Calculated properties

Q: What does HSE06 give for Ge_In in CuInGeSe4 (I-4)?
A: The transition level above valence band (+1/0) is 1.32 eV, the transition level below conduction band (+1/0) is 0.41 eV, the transition level above valence band (0/-1) is 1.45 eV and the transition level below conduction band (0/-1) is 0.29 eV.

Task: estimate the r²SCAN+SOC result for ScFeCo2 (R-3m).
Answer: orbital moments (spins along c, Co) 0.082 μB and orbital moments (spins along a, Co) 0.076 μB